Simulation summary

Q: What does HSE06 give for CdHg3BeSTe4 (space group Pm) (remark: doubtful: the k-mesh, or the interpolation on it, may be too coarse)?
A: The unit cell volume (Z = 2) is 614.2 Å³.

Q: What does r2SCAN+rVV10 give for trigonal LuAgTe2 (space group P3m1)?
A: The conventional cell volume (4 atoms) is 122.2 Å³.

Task: estimate the r2SCAN+rVV10 result for orthorhombic Rb2LiCrS4 (space group Fddd).
Answer: unit cell volume (Z = 8) 1685 Å³ and volume per atom 26.33 Å³

Q: What does PBEsol give for V2ReAl (space group P42/mmc)?
A: The volume of the unit cell (8 atoms) is 109.0 Å³ and the volume per atom is 13.63 Å³.

Task: estimate the r2SCAN+rVV10 result for hexagonal ordered AcAs0.5P0.5 (space group P6_3/mmc).
Answer: unit-cell volume (8 atoms) 259.2 Å³

Q: What does r2SCANh+SOC give for rhombohedral ordered Ge0.875Si0.125 (space group R3m)?
A: The cell volume V (hexagonal axes) is 534.4 Å³ and the number of atoms in the cell is 24.

Task: estimate the r2SCAN+D3(BJ) result for cubic K2NaIrH6 (space group Fm-3m).
Answer: cell volume 501.3 Å³ and number of formula units Z 4

Q: What does PBE give for V5CrAs4 (space group P4/m)?
A: The volume of the unit cell (Z = 2) is 296.0 Å³.

Q: What does r2SCAN+rVV10 give for Rb2HfBr2F4 (space group I4/mmm)?
A: The cell volume (18 atoms) is 466.4 Å³.

Task: estimate the PBEsol result for cubic B4As3P (space group P-43m).
Answer: cell volume 104.6 Å³, number of atoms in the cell 8 and volume per atom 13.08 Å³

Q: What does r2SCAN+rVV10 give for monoclinic SrIrCl6 (space group C2/m)?
A: The unit cell volume is 396.2 Å³, the number of formula units Z is 2 and the volume per atom is 24.76 Å³.

Task: estimate the GFN1-xTB (tight binding) result for SiC (space group P63/mmc).
Answer: cell volume 38.25 Å³ and number of atoms in the cell 4

Task: estimate the r²SCAN result for monoclinic K2AuOH (space group P2_1/m).
Answer: unit cell volume 231.4 Å³ and number of atoms in the cell 10

Task: estimate the HSE06 result for tetragonal BaNi3Si (space group P4/nmm).
Answer: cell volume V 169.9 Å³ and number of formula units Z 2

Task: estimate the rev-vdW-DF2 result for monoclinic MgSn2O3 (space group C2/m).
Answer: cell volume 415.0 Å³ and number of atoms in the cell 24

Task: estimate the PBEsol+D3(BJ) result for orthorhombic CdInGaS4 (space group P222).
Answer: volume of the unit cell (Z = 1) 158.0 Å³

Q: What does r²SCAN give for tetragonal ZrSiS4 (space group I4_1/amd)?
A: The volume of the unit cell (Z = 4) is 509.7 Å³.

Q: What does PET-MAD-S 1.6 (machine-learned potential) give for trigonal SrMg2AsBi (space group P3m1)?
A: The unit-cell volume is 142.3 Å³ and the number of atoms in the cell is 5.

Q: What does PBE0+SOC give for YAgSeTe (space group R-3m)?
A: The conventional cell volume (hexagonal axes, 24 atoms) is 654.3 Å³.

Q: What does r²SCAN give for GeIrSe (space group P21/c)?
A: The cell volume is 216.1 Å³ and the number of formula units Z is 4.

Task: estimate the r²SCAN result for tetragonal Sc2PdIn8 (space group P4/mmm).
Answer: unit-cell volume (11 atoms) 246.2 Å³

Task: estimate the LDA result for WC-type molybdenum phosphide.
Answer: volume of the conventional unit cell 27.94 Å³, number of atoms in the cell 2 and volume per atom 13.97 Å³

Task: estimate the optB86b-vdW result for trigonal ordered ZrS0.5SeTe0.5 (space group P3m1).
Answer: unit cell volume 156.2 Å³ and number of atoms in the cell 6

Task: estimate the r²SCAN result for GeF3 (space group P42/mcm).
Answer: unit cell volume 192.6 Å³ and number of atoms in the cell 16

Task: estimate the PET-OMat-S (machine-learned potential) result for hexagonal LaCuPb (space group P6_3/mmc).
Answer: cell volume V (6 atoms) 154.9 Å³

Q: What does r²SCAN give for triclinic Al3O4 (space group P1)?
A: The cell volume is 728.4 Å³ and the number of formula units Z is 11.

Task: estimate the SevenNet-0 (machine-learned potential) result for tetragonal Ba3LaZn4 (space group P4/mmm).
Answer: volume of the unit cell (Z = 1) 258.8 Å³ and volume per atom 32.35 Å³

Q: What does PBEsol give for monoclinic Ti3Co2Ni (space group C2/c)?
A: The volume of the unit cell (24 atoms) is 311.1 Å³ and the volume per atom is 12.96 Å³.

Task: estimate the MS2 result for cubic perovskite lead metastannate (space group Pm-3m).
Answer: unit cell volume (Z = 1) 67.00 Å³

Task: estimate the r2SCAN+U result for trigonal K3Zn2NiF9 (space group P-3m1).
Answer: cell volume V (Z = 1) 197.0 Å³

Task: estimate the r2SCAN+rVV10 result for orthorhombic AlGeTe3 (space group Cmc2_1).
Answer: unit cell volume 601.0 Å³ and number of formula units Z 4

Task: estimate the LDA result for orthorhombic AgNa4Cl5 (space group Immm).
Answer: conventional cell volume (20 atoms) 402.2 Å³